DFT results

- HgNO3 (P21): r²SCAN+rVV10 net magnetic moment 0.0 μB/atom
- Mo2O3 (molybdenum(III) oxide) (R-3c): HLE17 density of states within about 0.2 eV of the Fermi level 0.159 states/eV per atom
- Y6PtTe3S2 (C2/m): r²SCAN+rVV10 interband ε2 (0.5 eV) 42, interband ε2 (0.75 eV) 29, interband ε2 (1 eV) 21, interband ε2 (1.25 eV) 13, interband ε2 (1.5 eV) 9.1, interband ε2 (2 eV) 6.6
- VOCl2Br (C2/m): rVV10 (remark: without LO-TO splitting) highest zone-center phonon frequency 390 cm-1
- Li4P2O8·4H2O (P2_1/c): r2SCAN distance to the next valence band 0.00 eV
- CaPdSi2 (calcium palladium silicide) (Immm): r2SCAN electrons per atom (filled shells, Pd 4d) 9.3, band centre from the Fermi level (filled shells, Pd 4d) -4.18 eV, electrons per atom (filled shells, Si 3p) 3.1, band centre from the Fermi level (filled shells, Si 3p) -3.17 eV
- MoSeS (molybdenum sulfide selenide) (P-6m2): r2SCAN (remark: signs depend on the cell's orientation) second-harmonic coefficient (d22) -11.0 pm/V
- ZnHg3Se2Te2 (Cmm2): revM06 volume 31 Å³/atom
- YPdAg (Cmcm): r2SCAN bulk modulus 96 GPa
- intermetallic Ba2CaAu4Sn3 (P-4m2): r2SCAN plasma frequency 3.53 eV, rms Fermi velocity 5.72 ×10⁵ m/s, resistivity times mean free path 23.9 ×10⁻¹⁶ Ω m², lowest plasma frequency 2.90 eV, highest plasma frequency 3.81 eV, resistivity times mean free path along best axis 20.5 ×10⁻¹⁶ Ω m²
- BaAuGa2Ge (P4mm): r2SCAN states at the Fermi level 0.36 per eV per atom
- BiMgMnO6 (P-1): HSE06 calculated least direct gap 1.33 eV, calculated band gap with spin-orbit coupling 1.29 eV
- ZnGaAlTe4 (zinc gallium aluminum telluride) (I-4), conduction-band electrons: HSE06+SOC Seebeck coefficient at 900 K (doping 1e+18 per cm³) -553 μV/K, Seebeck coefficient at 900 K (doping 1e+19 per cm³) -358 μV/K, Seebeck coefficient at 900 K (doping 1e+20 per cm³) -191 μV/K, Seebeck coefficient at 900 K (doping 1e+21 per cm³) -104 μV/K
- Y3MgIn4Te8 (R-3m): r²SCAN+rVV10 nearest neighbours (Mg–Te) 3.03 Å, nearest neighbours (Y–Te) 3.07 Å, nearest neighbours (In–Te) 3.27 Å
- NbAl3 contact on Si(111): r²SCAN with HSE06 band edges (remark: this method failed its lab check) electron barrier 0.61 eV, hole barrier 0.51 eV
- Li20Si3P3S23Cl (Pm): r2SCAN energy above hull 50 meV/atom, cohesive energy 3.68 eV/atom, density 1.85 g/cm³
- intermetallic MnCu2Zn (Fm-3m): r2SCAN (remark: metallic, and in good metals electrons carry most of the heat) bulk over shear modulus 3.03, longitudinal sound speed 4.71 km/s, transverse sound speed 2.25 km/s, mean sound speed 2.54 km/s, Debye temperature 323 K, minimum lattice thermal conductivity 0.94 W/(m K)
- Sn2Sb2Te5 (Cm): r2SCAN lowest optical phonon at the zone centre (negative if imaginary) 18.05 cm⁻¹
- LiN3 (R-3m), +2.25% shear strain between [0001] and [1-100]: r2SCAN calculated smallest direct gap 4.533 eV
- Cs2EuSnCl6 (cesium europium tin chloride) (Fm-3m): r²SCAN+rVV10 volume 35 Å³/atom
- BaAgScSe3 (Cmcm): r²SCAN+rVV10 rms displacement at 298 K (Sc, a) 0.101 Å, rms displacement at 298 K (Sc, b) 0.108 Å, rms displacement at 298 K (Sc, c) 0.099 Å, rms displacement at 298 K (Se, a) 0.100 Å, rms displacement at 298 K (Se, b) 0.101 Å, rms displacement at 298 K (Se, c) 0.097 Å
- Y7ScO12 (C2/c), electrons: HSE06+SOC Seebeck coefficient at 600 K (doping 1e+18 per cm³) -516 μV/K, Seebeck coefficient at 600 K (doping 1e+19 per cm³) -320 μV/K, Seebeck coefficient at 600 K (doping 1e+20 per cm³) -142 μV/K, Seebeck coefficient at 600 K (doping 1e+21 per cm³) -30 μV/K
- intermetallic La11Zn4In9 (Cmmm): r2SCAN magnetisation 0.031 T, spin polarisation at Fermi level -8 %
- interstitial H at the NiSi(212)/Si(001) interface, 1.69×10¹⁴ cm⁻²: r2SCAN (remark: a nearly equal site gives another shift; the contact is strongly strained; an idealized interface; this method failed its lab check) segregation energy (from the interior of Si) -1.42 eV, segregation energy (from the interior of NiSi) -0.72 eV, partition energy (inside NiSi less inside Si) -0.70 eV
- PuGe2 (plutonium germanide) (I4_1/amd): r2SCAN mean Bader basin volume (Pu) 22.3 Å³, mean Bader basin volume (Ge) 21.6 Å³
- Rb3AuI2 (I4/mmm): r2SCAN mean electron effective mass 0.61 m_e
- intermetallic Mn3Mo (Immm): LDA (remark: doubtful) net magnetic moment 1.1 μB/atom
- intermetallic Sc2RhCuGa4 (Amm2): r2SCAN mean Bader charge (Sc) 1.57 e, mean Bader charge (Rh) -1.36 e, mean Bader charge (Cu) -0.75 e, mean Bader charge (Ga) -0.26 e
- Rb2Y2US6 (C2/m): r²SCAN+rVV10 sizes of spin moments (with spin-orbit coupling, U) 1.77 μB
- AlNb2GaSb2 (P-4m2): mBEEF volume 19 Å³/atom
- SnO2(100) [P4_2/mnm] grown on PtS(110) [P4_2/mmc]: r²SCAN+rVV10 work of separation 1.22 J/m², shortest distance across 2.11 Å, interface dipole 0.72 eV
- Ba4Ni2O7 (barium nickel oxide) (C2/m): r2SCAN density 6.24 g/cm³, cohesive energy 5.08 eV/atom